Calculations on Sr26LuO27 in Fm-3m with r2SCAN0 yield a conventional cell volume (216 atoms) of 3616 Å³.

Calculations on MoCoGe in Pnma with MACE-MPA-0 (machine-learned potential) yield a conventional cell volume of 160.0 Å³ and a number of formula units Z of 4.

Calculations on Zn$_{2}$Cd$_{3}$Sn$_{3}$O$_{8}$ in P4mm with PBE+D3(BJ) yield a conventional cell volume (16 atoms) of 257.2 Å³ and a volume per atom of 16.07 Å³.

With DFT-r2SCAN, we obtain for Sm$_{2}$Fe$_{2}$O$_{3}$Se$_{2}$ in I4/mmm a conventional cell volume of 295.9 Å³ and a number of atoms in the cell of 18.

With r2SCAN+rVV10, we obtain for Ba4RhNBr2 in P2/m a conventional cell volume (Z = 1) of 251.0 Å³.

Calculations on oP10-CrB$_{4}$ with DFT-r2SCAN yield a conventional cell volume (Z = 2) of 72.90 Å³.

Calculations on LiTaPt$_{2}$ in P4/mmm with DFT (LDA) yield a conventional cell volume of 55.69 Å³ and a number of atoms in the cell of 4.

Calculations on V$_{2}$NbMoO$_{8}$ in Cmmm with DFT-PBEsol yield a conventional cell volume (Z = 2) of 252.0 Å³.

With PBE+U, we obtain for RbFeRhF6 in Imma a conventional cell volume (Z = 4) of 589.3 Å³.

Calculations on FeAl8(AsO4)9 in C2 with r2SCAN+U yield a conventional cell volume of 1496 Å³ and a number of formula units Z of 2.

With DFT-r2SCAN, we obtain for RhGe4 in P3121 a conventional cell volume (15 atoms) of 262.0 Å³ and a volume per atom of 17.47 Å³.

With optB88-vdW, we obtain for Rb$_{3}$MoO$_{3}$F$_{3}$ in R3 a conventional cell volume (hexagonal axes, 30 atoms) of 566.3 Å³.

With PBE+U, we obtain for Gd$_{2}$RhCuZn$_{2}$ in Pnma a conventional cell volume of 468.2 Å³, a number of formula units Z of 4 and a volume per atom of 19.51 Å³.

Calculations on tetragonal LaOF in P4/nmm with DFT-r2SCAN yield a conventional cell volume (6 atoms) of 96.81 Å³ and a volume per atom of 16.14 Å³.

Calculations on C26H16Te2 in P2/c with r2SCAN+D4 yield a conventional cell volume (Z = 2) of 1012 Å³ and a volume per atom of 11.50 Å³.

Calculations on RaTe$_{3}$ in P-42$_{1}$m with r2SCAN+rVV10 yield a conventional cell volume of 294.7 Å³ and a number of atoms in the cell of 8.

Calculations on Sb$_{2}$O$_{5}$ in Cmmm with DFT-PBEsol yield a conventional cell volume (Z = 2) of 194.6 Å³.

With OFR2, we obtain for Li2SnGeS4 in I-42m a conventional cell volume of 315.9 Å³, a number of formula units Z of 2 and a volume per atom of 19.74 Å³.

Calculations on Hf$_{2}$Pb in I4/mcm with PET-OMat-S (machine-learned potential) yield a conventional cell volume of 280.8 Å³ and a number of formula units Z of 4.

With vdW-DF3-opt2, we obtain for Bi2Ge2Te2Se3 in P-3m1 a conventional cell volume of 252.2 Å³ and a number of atoms in the cell of 9.

Calculations on CsPrCdSe3 in Cmcm with DFT-PBEsol yield a conventional cell volume (24 atoms) of 766.5 Å³.

With MACE-MPA-0 (machine-learned potential), we obtain for MgCrO$_{4}$ in I4$_{1}$/amd a conventional cell volume of 288.1 Å³ and a number of atoms in the cell of 24.

With DFT (LDA), we obtain for Co$_{2}$Sn$_{3}$Pb in Fmm2 a conventional cell volume (Z = 4) of 427.4 Å³ and a volume per atom of 17.81 Å³.

Calculations on BaNiF4 in Cmc21 with r2SCAN0 yield a conventional cell volume of 345.4 Å³, a number of atoms in the cell of 24 and a volume per atom of 14.39 Å³.

Calculations on CsLuCdSe3 in Cmcm with r2SCAN+rVV10 yield a conventional cell volume of 725.5 Å³, a number of formula units Z of 4 and a volume per atom of 30.23 Å³.

With DFT-r2SCAN, we obtain for VW$_{4}$As in I4/mmm a conventional cell volume of 401.0 Å³, a number of atoms in the cell of 24 and a volume per atom of 16.71 Å³.

Calculations on Th$_{2}$Ge$_{2}$As in I4/mmm with r2SCAN+rVV10 yield a conventional cell volume of 504.6 Å³, a number of atoms in the cell of 20 and a volume per atom of 25.23 Å³.

Calculations on In6Ga2Te3Se3S2 in Cm with rev-vdW-DF2 yield a conventional cell volume of 965.5 Å³ and a number of formula units Z of 2.

Calculations on Hg$_{2}$CrO$_{5}$ in P-1 with r2SCAN+U yield a conventional cell volume (Z = 2) of 245.1 Å³ and a volume per atom of 15.32 Å³.

With DFT-PBE, we obtain for La(CN$_{2}$)Cl in P2$_{1}$/m a conventional cell volume of 163.2 Å³ and a number of atoms in the cell of 10.

Calculations on CaCl2 in Fm-3m with WC yield a conventional cell volume (Z = 4) of 291.9 Å³ and a volume per atom of 24.32 Å³.

Calculations on Li4NH in I41/a with DFT-PBE yield a conventional cell volume of 231.5 Å³, a number of atoms in the cell of 24 and a volume per atom of 9.644 Å³.